Simulation summary

Q: What does LDA give for B2 IrAl in Pm-3m (at 5 GPa) (remark: doubtful)?
A: The density of states within about 0.2 eV of the Fermi level is 0.261 states/eV per atom.